We ran HSE06 hybrid DFT on NbPd2 in Immm and found that its volume of the conventional unit cell (6 atoms) is 92.68 Å³.